DFT results

r²SCAN run on LaN2 (lanthanum nitride) [C2/c, No. 15] finished: bulk modulus B = 107 GPa
r²SCAN run on YAu6Si2 (yttrium gold silicide) [P4/mmm, No. 123] finished: bulk modulus B = 131 GPa
r²SCAN run on MoCoP (molybdenum cobalt phosphide) [P-62m, No. 189] finished: bulk modulus B = 268 GPa
r²SCAN run on Cs2Zn(N3)4 [Pca21] finished: bulk modulus B = 13 GPa
r2SCAN+U+rVV10 run on VOF (vanadium(III) oxyfluoride) [P21/m, No. 11] finished: bulk modulus B = 172 GPa
HSE06 run on Ta-W compound TaW2 [P63/mmc, No. 194] finished: bulk modulus B = 276 GPa
r2SCAN+rVV10 run on K2Zn21Se22 (potassium zinc selenide) [P1, No. 1] finished: bulk modulus B = 59 GPa
PET-OMat-S (machine-learned potential) run on In2LiPS2 [I-4m2, No. 119] finished: bulk modulus B = 42 GPa
r2SCAN+rVV10 run on BaGa2Se4 (barium gallium selenide) [Cccm, No. 66] finished: bulk modulus B = 32 GPa
r²SCAN run on monoclinic potassium chlorate finished: bulk modulus B = 19 GPa
r²SCAN run on Ca2MgO3 (calcium magnesium oxide) [P-3m1, No. 164] finished: bulk modulus B = 129 GPa
SevenNet-l3i5 (machine-learned potential) run on ordered In0.5Ga0.5Se [Cc, No. 9] finished: bulk modulus B = 19 GPa
r²SCAN run on TiNb5 [C2/m] finished: bulk modulus B = 163 GPa
PBEsol run on Ir-Cu-Ni-Al compound IrCuNi2Al4 [R-3m, No. 166] finished: bulk modulus B = 177 GPa
r²SCAN run on Sc-Au-Zn compound ScAu3Zn2 [P-3m1, No. 164] finished: bulk modulus B = 119 GPa
r²SCAN run on Pt-Zn-Ga compound Pt5ZnGa2 [Cmmm, No. 65] finished: bulk modulus B = 218 GPa
r²SCAN run on Ca11Al14O32 (calcium aluminum oxide) [C2, No. 5] finished: bulk modulus B = 98 GPa
r²SCAN run on Ca2Pd4Sn3As [P-4m2] finished: bulk modulus B = 86 GPa